Calculated properties

F6Mn3S2Si [C2]; r²SCAN+U and HSE06 (remark: signs depend on the cell's orientation); piezoelectric stress constant (e14) 0.25 C m⁻²; piezoelectric stress constant (e16) -0.34 C m⁻²; piezoelectric stress constant (e21) -0.07 C m⁻²; piezoelectric stress constant (e22) -0.03 C m⁻²; piezoelectric stress constant (e23) -0.15 C m⁻²; piezoelectric stress constant (e25) 0.14 C m⁻²
RbBi(SCN)4 [P21212]; r2SCAN meta-GGA (remark: signs depend on the cell's orientation); piezoelectric stress constant (e14) -0.10 C m⁻²; piezoelectric stress constant (e25) -0.10 C m⁻²; piezoelectric stress constant (e36) -0.04 C m⁻²
berlinite-type BO4P; r2SCAN meta-GGA (remark: signs depend on the cell's orientation); piezoelectric stress constant (e11) 0.14 C m⁻²; piezoelectric stress constant (e14) 0.03 C m⁻²